monoclinic lithium indium manganese oxide Li₃InMn₂O₆ [C2/m, monoclinic] | PBE+U | unit cell volume: 245.3 Å³ | number of formula units Z: 2
LuCuCd2Se4 [Pnma] | r2SCAN+rVV10 | unit cell volume (32 atoms): 807.0 Å³
ilmenite AgSbO₃ [R3̄, rhombohedral] | DFT (LDA) | conventional cell volume (hexagonal axes): 400.5 Å³ | number of formula units Z: 6
CdZnSSe [P3m1] | DFT (PBEsol) | volume of the conventional unit cell: 93.96 Å³ | number of formula units Z: 1
cubic In [Im3̄m, cubic] | RPBE | volume of the conventional unit cell: 59.30 Å³ | number of atoms in the cell: 2
triclinic C₁₆H₁₀BrNO₄ [P1̄, triclinic] | r2SCAN+rVV10 | cell volume: 665.6 Å³ | number of atoms in the cell: 64
hexagonal hafnium titanium nitride HfTiN₂ [P6₃/mmc, hexagonal] | DFT (r2SCAN) | conventional cell volume: 85.44 Å³ | number of formula units Z: 2
monoclinic H₄MgZnO₄ [C2/m, monoclinic] | PBE+D3(BJ) | conventional cell volume: 160.1 Å³ | number of atoms in the cell: 20
trigonal barium zinc hydride Ba₂ZnH₆ [P3̄m1, trigonal] | r2SCAN+D4 | volume of the conventional unit cell: 118.3 Å³ | number of atoms in the cell: 9 | volume per atom: 13.15 Å³
WMoS3Se [Cm] | r2SCAN+D3(BJ) | cell volume V: 222.9 Å³ | number of formula units Z: 2
monoclinic ordered PbGe₀.₂₅Sn₀.₇₅ [Cm, monoclinic] | DFT (PBEsol) | cell volume: 581.2 Å³ | number of atoms in the cell: 16 | volume per atom: 36.33 Å³
orthorhombic Y-Rh-Au-Al compound Y₂RhAuAl₄ [Amm2, orthorhombic] | PET-OMAD-S (machine-learned potential) | volume of the unit cell: 298.2 Å³ | number of formula units Z: 2